{"compound": "Sc3Pd2Au", "space_group": "P4/mmm", "system": "on the lattice of Sc3Pd2Ni", "method": "PBEsol+DMFT", "electronic heat capacity coefficient γ [mJ/(mol K²)]": 10.488}
{"compound": "YTiAu2Ge2 (yttrium titanium gold germanide)", "space_group": "P3m1", "method": "PBEsol+DMFT", "electronic heat capacity coefficient γ [mJ/(mol K²)]": 23.376}
{"compound": "β-Cr2N", "space_group": "P-31m", "method": "PBEsol+DMFT", "electronic heat capacity coefficient γ [mJ/(mol K²)]": 12.510}
{"compound": "NiCo3Ag3Cu intermetallic", "space_group": "P-4m2", "method": "PBEsol+DMFT", "electronic heat capacity coefficient γ [mJ/(mol K²)]": 211.36}
{"compound": "Ti3Zr intermetallic", "space_group": "Cmmm", "system": "keeping the Sc3Zr lattice", "method": "PBEsol+DMFT", "electronic heat capacity coefficient γ [mJ/(mol K²)]": 29.760}
{"compound": "Mn3B4", "space_group": "Immm", "system": "-1.6% biaxial strain in the (100) plane", "method": "PBEsol+DMFT", "electronic heat capacity coefficient γ [mJ/(mol K²)]": 63.560}
{"compound": "HfNiSi2", "space_group": "Pmn21", "method": "PBEsol+DMFT", "electronic heat capacity coefficient γ [mJ/(mol K²)]": 2.928}
{"compound": "moly disulfide (MoS2)", "space_group": "C2/m", "method": "PBEsol+DMFT", "electronic heat capacity coefficient γ [mJ/(mol K²)]": 2.754}
{"compound": "L12 trinickel aluminide (Ni3Al)", "system": "-1% [001] uniaxial strain", "method": "PBEsol+DMFT", "electronic heat capacity coefficient γ [mJ/(mol K²)]": 21.048, "observed": "unstrained Ni3Al (Cu3Au type, Pm-3m): Sommerfeld coefficient = 10.74 ×10⁻⁴ k_B/K per atom (zero field, fit with T^2 ln T spin-fluctuation term, heat capacity)"}
{"compound": "Pd2AuTe6 (palladium gold telluride)", "space_group": "P-31m", "system": "(0001) plane strained biaxially by -2.4%", "method": "PBEsol+DMFT", "electronic heat capacity coefficient γ [mJ/(mol K²)]": 11.970}
{"compound": "Cr2NbWN4 (chromium niobium tungsten nitride)", "space_group": "P3m1", "system": "(0001) plane strained biaxially by +0.8%", "method": "PBEsol+DMFT", "electronic heat capacity coefficient γ [mJ/(mol K²)]": 9.928}
{"compound": "Pd3S2 (palladium sulfide)", "space_group": "R32", "method": "PBEsol+DMFT", "electronic heat capacity coefficient γ [mJ/(mol K²)]": 4.765}